DFT results

| Crystal | Symmetry | Case | Method | Remark | Result |
|---|---|---|---|---|---|
| V2Mo6Cr | P-3m1 | - | r2SCAN | - | ε_2 at 0.5 eV excluding the intraband (Drude) term 62; ε_2 at 0.75 eV excluding the intraband (Drude) term 43; ε_2 at 1 eV excluding the intraband (Drude) term 51; ε_2 at 1.25 eV excluding the intraband (Drude) term 46; ε_2 at 1.5 eV excluding the intraband (Drude) term 37; ε_2 at 2 eV excluding the intraband (Drude) term 30 |
| CoAlO3 | R-3 | - | r2SCAN | - | mean atomic volume 8.5 Å³/atom |
| Bi2MoO6 | Pca21 | Bi 4f7/2 core level | HSE06 | - | E_B measured from E_VBM 155.22 eV |
| VCoPd | C2/m | - | r2SCAN | - | electron occupation of the 3d subshell per vanadium atom 3.9; occupied V 3d band center relative to the Fermi level -2.26 eV; electron occupation of the 3d subshell per cobalt atom 7.7; occupied Co 3d band center relative to the Fermi level -2.75 eV; electron occupation of the 4d subshell per palladium atom 9.2; occupied Pd 4d band center relative to the Fermi level -3.75 eV |
| K3Ac2BiO6 | C2/m | - | r2SCAN | - | VB1–VB2 splitting 0.44 eV |
| a-Si40N40O20 | - | holes trapped by the film itself | HSE06 | this method missed its lab check in oxides; a learned potential made the glass | standard deviation of the site distribution of vertical levels for the +1 to 0 transition, referenced to the valence band top 0.43 eV |
| magnesium tin nitride (MgSnN2) | I-42d | at a temperature of 600 K | r2SCAN | - | phonon frequency below which 50% of the heat is carried 73 cm-1; phonon frequency below which 90% of the heat is carried 161 cm-1 |
| amorphous In55Hf29Sn16 oxide | - | - | r2SCAN with HSE06's shift | a learned potential made the glass | refractive index (633 nm) 2.070 |
| Nb6W5Fe | Immm | - | r2SCAN | - | computed E_gap with SO coupling 0.00 eV |
| I4/mmm Rb2HgO2(101) on Immm CsS(101) | - | - | r2SCAN+rVV10 with HSE06 band edges | - | barrier height for holes going from Rb2HgO2 to CsS -0.949 eV; barrier height for electrons going from CsS to Rb2HgO2 -0.259 eV |
| cubic antiperovskite Sr3BiN | - | O on the Bi site (O_Bi) | r2SCAN+rVV10 with HSE06 band edges | - | E(+1/0) - E_VBM 0.49 eV; E_CBM - E(+1/0) 0.43 eV |
| Han purple (BaCuSi2O6) | I4/mmm | neutral H interstitial (H_i), 40-atom supercell | r2SCAN | - | computed largest eigenvalue gap in the neighborhood of the Fermi level 1.741 eV; computed gap between the highest occupied and lowest unoccupied levels 0.909 eV |
| ordered In0.25Al0.75As0.75Sb0.25 | R3m | neutral interstitial In (In_i), pure-element reservoirs, 32-atom supercell | r2SCAN | - | energy of formation 3.26 eV |
| Nowotny–Juza LiCdP | - | - | AM05 | - | mean atomic volume 18.4 Å³/atom |
| Ca2LaS3 | Immm | - | r2SCAN | - | Ca 3d PDOS at E_F (states/eV/Ca atom) 0.28; La 5d PDOS at E_F (states/eV/La atom) 1.00; La 4f PDOS at E_F (states/eV/La atom) 0.11; S 3p PDOS at E_F (states/eV/S atom) 0.042 |
| BaNp2F11 | Ibam | - | r2SCAN | - | magnetization M 0.00 μB per atom |